First-principles data

Ca5Ga4 (C2/m) / DFT (r2SCAN) / bulk elastic modulus 36 GPa
InAl3N2As2 (Cmm2) / PET-OMAD-S (machine-learned potential) (remark: doubtful: it relaxed to a cell whose proportions differ from the given one's by over 8%) / bulk elastic modulus 101 GPa
AgAu3Sn (Cm) / DFT (PBEsol) / bulk elastic modulus 129 GPa
HfZr3Ti4Ge4 (Amm2) / PET-OMat-S (machine-learned potential) / bulk elastic modulus 123 GPa
Rh4AuIn5 (P4/mmm) / DFT (r2SCAN) / bulk elastic modulus 150 GPa
Hf3MoC4 (I4/mmm) / DFT (r2SCAN) / bulk elastic modulus 268 GPa
Ru2Rh4Pd (R-3m) / DFT (r2SCAN) / bulk elastic modulus 276 GPa
W7Cr (R-3m) / DFT (r2SCAN) / bulk elastic modulus 311 GPa
RbAcPdO3 (C2/m) / DFT (r2SCAN) / bulk elastic modulus 72 GPa
W5Be4B2 (I4/mmm) / DFT (r2SCAN) / bulk elastic modulus 242 GPa
CaWO4 (P2/c) / DFT (r2SCAN) / bulk elastic modulus 84 GPa [lab value: CaWO4 (I41/a): bulk modulus 78 GPa]
MgZn3S4 (I-42m) / DFT (r2SCAN) / bulk elastic modulus 73 GPa
Y10RhAl3 (P63/mmc) / DFT (r2SCAN) / bulk elastic modulus 55 GPa
Nb4V2C3 (P31m) / SevenNet-l3i5 (machine-learned potential) / bulk elastic modulus 187 GPa
B2 CoAl (Pm-3m) / BEEF-vdW / bulk elastic modulus 178 GPa [lab value: bulk modulus 162 GPa (CsCl type)]
YSbO4 (P-1) / DFT (r2SCAN) / bulk elastic modulus 160 GPa
Mg3Ga (Pm-3m) / DFT (r2SCAN) / bulk elastic modulus 48 GPa
CuInSbSe4 (Imma) / SevenNet-0 (machine-learned potential) / bulk elastic modulus 51 GPa
RbKSn2O3 (P213) / r2SCAN+rVV10 / bulk elastic modulus 28 GPa
Y3Mg2RhIr2In (Amm2) / DFT (r2SCAN) / bulk elastic modulus 101 GPa
Sc6Co2Pt (Immm) / DFT (r2SCAN) / bulk elastic modulus 88 GPa
ZrTiCo (P4/nmm) / DFT (r2SCAN) / bulk elastic modulus 142 GPa
Pr2MoC2 (P42/mnm) / DFT (r2SCAN) / bulk elastic modulus 125 GPa
TiZr2C2 (Immm), in the unit cell of HfZr2C2 / SevenNet-0 (machine-learned potential) / bulk elastic modulus 120 GPa
Mo5Ir (Cmmm) / DFT (PBEsol) / bulk elastic modulus 288 GPa
C10H8CdN2O2S2 (P21/c) / r2SCAN+rVV10 / bulk elastic modulus 17 GPa
Al2Ge2O7 (P1) / DFT (PBEsol) / bulk elastic modulus 168 GPa
AgCu2PTe4 (I-42m) / PET-MAD-S 1.6 (machine-learned potential) / bulk elastic modulus 52 GPa
La3Al (Pm-3m) / DFT (r2SCAN) / bulk elastic modulus 39 GPa
Bi2MgO6 (P42/mnm) / DFT (r2SCAN) / bulk elastic modulus 142 GPa
IrS2 (C2/m) / DFT (r2SCAN) / bulk elastic modulus 120 GPa
BaSrAuSi3 (Fmmm) / DFT (r2SCAN) / bulk elastic modulus 65 GPa